DFT results

1. TlMnPuBr₆ (P3̄1c, no. 163): r²SCAN+U average Bader volume of Tl 34.6 Å^3, average Bader volume of Mn 12.5 Å^3, average Bader volume of Pu 21.7 Å^3, average Bader volume of Br 40.9 Å^3
2. MnPt₃ (Cmmm, no. 65): DFT (r2SCAN) average Bader volume of Mn 10.1 Å^3, average Bader volume of Pt 16.7 Å^3
3. YPd₂P₂ (P4/nmm, no. 129): DFT (r2SCAN) average Bader volume of Y 15.4 Å^3, average Bader volume of Pd 17.5 Å^3, average Bader volume of P 17.2 Å^3
4. ordered TiSb₀.₅As₀.₂₅P₀.₂₅ (P3̄m1, no. 164): DFT (r2SCAN) average Bader volume of Ti 10.7 Å^3, average Bader volume of Sb 29.3 Å^3, average Bader volume of As 24.3 Å^3, average Bader volume of P 22.6 Å^3
5. BaAlGeF (P4/nmm, no. 129): DFT (r2SCAN) average Bader volume of Ba 25.3 Å^3, average Bader volume of Al 10.0 Å^3, average Bader volume of Ge 38.2 Å^3, average Bader volume of F 15.0 Å^3
6. Zr2Nb4In3C3 (C2/c): DFT (r2SCAN) average Bader volume of Zr 13.9 Å^3, average Bader volume of Nb 14.9 Å^3, average Bader volume of In 24.6 Å^3, average Bader volume of C 12.4 Å^3
7. Be₄B₆O₁₂S (I4̄3m, no. 217): DFT (r2SCAN) average Bader volume of Be 1.5 Å^3, average Bader volume of B 1.1 Å^3, average Bader volume of O 11.8 Å^3, average Bader volume of S 29.5 Å^3
8. Pu₂Ti₂O₇ (C2/m, no. 12): r²SCAN+U average Bader volume of Pu 19.8 Å^3, average Bader volume of Ti 8.1 Å^3, average Bader volume of O 17.1 Å^3
9. Zr3IrC (Cmcm): DFT (r2SCAN) average Bader volume of Zr 14.5 Å^3, average Bader volume of Ir 28.8 Å^3, average Bader volume of C 14.9 Å^3
10. Ba6Pt2HI3 (C2/m): r²SCAN+rVV10 average Bader volume of Ba 31.3 Å^3, average Bader volume of Pt 42.6 Å^3, average Bader volume of H 18.8 Å^3, average Bader volume of I 50.5 Å^3
11. CuCd₂(AsO₄)₂ (P1̄, no. 2): r²SCAN+U average Bader volume of Cu 11.7 Å^3, average Bader volume of Cd 15.8 Å^3, average Bader volume of As 7.5 Å^3, average Bader volume of O 14.9 Å^3
12. Ca4CeTh3As8 (R-3m): r²SCAN+rVV10 average Bader volume of Ca 14.4 Å^3, average Bader volume of Ce 20.6 Å^3, average Bader volume of Th 22.9 Å^3, average Bader volume of As 35.7 Å^3